Simulation summary

Crystal & Space group & Case & Theory & Result \\
\hline
GeV₂O₄F₂ & Pnma, orthorhombic & - & r²SCAN+U shifted to the HSE06 gap & refractive index at long wavelengths 1.85; electronic permittivity 3.42; refractive index at 589 nm 1.89; birefringence at long wavelengths 0.025; birefringence at 589 nm 0.023; Abbe number 26 \\
β-magnesium sulfate & - & C-on-O substitution (C(O)), Wyckoff position 8d at (0.12, 0.07, 0.34) & HSE06 & transition level above valence band (-1/-2) 5.00 eV; transition level below conduction band (-1/-2) 2.84 eV \\